With r²SCAN+U, we obtain for trirutile Cr2MoO6 a conventional cell volume of 185.8 Å³, a number of atoms in the cell of 18 and a volume per atom of 10.32 Å³.
Calculations on ScAl2Si2 [P-3m1] with r²SCAN-L yield a conventional cell volume of 91.33 Å³ and a number of atoms in the cell of 5.
Calculations on cubic LiZrRuSb [F-43m, No. 216] with SevenNet-0+D3(BJ) (machine-learned potential) yield a conventional cell volume of 264.2 Å³ and a number of atoms in the cell of 16.
Calculations on cubic Lu6AuCd [Pm-3, No. 200] with PET-OMat-S (machine-learned potential) yield a conventional cell volume of 208.6 Å³, a number of atoms in the cell of 8 and a volume per atom of 26.07 Å³.